Computed values

compound; method; remark; result
Ag (110)/Sr2SnS4 (010); r²SCAN+rVV10 with HSE06 band edges; this method failed a lab check: a barrier's change between two metals on one substrate; "electron barrier 1.34 eV; hole barrier 2.25 eV"
LaRu2 (111)/SrCu2O2 (100); r²SCAN+rVV10 with HSE06 band edges; this method failed a lab check: a barrier's change between two metals on one substrate; "electron barrier 0.91 eV; hole barrier 2.19 eV"
CuAl2/AlN (0001); r²SCAN with HSE06 band edges; this method failed its lab check; "electron barrier 2.46 eV; hole barrier 3.15 eV"
Zr (10-10)/AlN (10-10); r²SCAN+rVV10 with HSE06 band edges; this method failed a lab check: a barrier's change between two metals on one substrate; "electron barrier 2.74 eV; hole barrier 2.91 eV"
Sr5Si3/SiGe (001); r²SCAN with HSE06 band edges; -; "electron barrier 0.13 eV; hole barrier 0.90 eV"
ScPd3 (100)/InGaN2 (100) [wurtzite (11-20)]; r²SCAN+rVV10 with HSE06 band edges; this method failed a lab check: a barrier's change between two metals on one substrate; "electron barrier 0.38 eV; hole barrier 1.21 eV"
Rh (001) deposited on X1 oxyorthosilicate-structured La2SiO5 (100); r²SCAN+rVV10 with HSE06 band edges; -; electron barrier 2.96 eV
Ag (111) deposited on Hf-terminated orthorhombic perovskite-structured SrHfO3 (101); r²SCAN+rVV10 with HSE06 band edges; -; electron barrier 2.69 eV
Pm-3m ScPd3(110) on F-43m GaN(110); r²SCAN+rVV10 with HSE06 band edges; this method failed a lab check: a barrier's change between two metals on one substrate; "electron barrier 1.02 eV; hole barrier 1.98 eV"
Nb (110) deposited on ZrO2 (210) (polar orthorhombic hafnia type); r²SCAN+rVV10 with HSE06 band edges; -; electron barrier 1.27 eV
Zr5Si3 (0001)/InSe (0001) (P-6m2); r²SCAN+rVV10 with HSE06 band edges; this method failed a lab check: a barrier's change between two metals on one substrate; "electron barrier 0.51 eV; hole barrier 0.60 eV"
Pm-3m TiIr3(110) on I-42d CuGaS2(110); r²SCAN+rVV10 with HSE06 band edges; this method failed a lab check: a barrier's change between two metals on one substrate; "electron barrier 0.95 eV; hole barrier 1.23 eV"